Simulation summary

crystal, symmetry, functional, unit-cell volume [Å³], number of atoms in the cell, volume per atom [Å³]
V₂MoIn, Fm3̄m, r2SCAN, 257.6, 16, 16.10